First-principles data

Task: estimate the HSE result for AgCoCrF6 (P-31c, #163).
Answer: maximum absolute site-projected moment within Co spheres 2.66 Bohr magnetons and maximum absolute site-projected moment within Cr spheres 2.44 Bohr magnetons

Task: estimate the r²SCAN+SOC result for Ti4Al3 (P6/mmm).
Answer: mean density of states in a window of roughly ±0.2 eV centred on EF 0.533 states/eV per atom